Computed values

As measured, Ga5CoU (P4/mmm) has a Sommerfeld coefficient of 10.01 mJ/(mol K²) (approximate value) and a density of 8.88 g/cm³ (HoGa5Co type, single crystal, X-ray density, X-ray diffraction). When Ga5CoU (P4/mmm) is calculated with r2SCAN, the distance to the convex hull is 0.0 meV per atom, the E_coh is 3.86 eV per atom, the DOS at EF is 0.46 per eV per atom, the band value of the electronic specific heat coefficient is 7.63 mJ/(mol K²), the mass per unit volume is 8.93 g/cm³ and the ΔEf with SOC is -0.379 eV per atom.
We ran PBEsol+DMFT on AlRu2Sc3 (P4/mmm) and found that its Sommerfeld coefficient γ is 8.124 mJ/(mol K²).